DFT results

formula & symmetry & functional & result & measured \\
\hline
AsC$_2$SbV$_4$ & P$\bar{6}$m2 & r²SCAN & net spin moment 0.00 μB per atom & - \\
LaO$_4$P & Cmcm & HSE & computed E$_g$ 7.55 eV & LaO4P (P21/c): band gap = 8.7 eV \\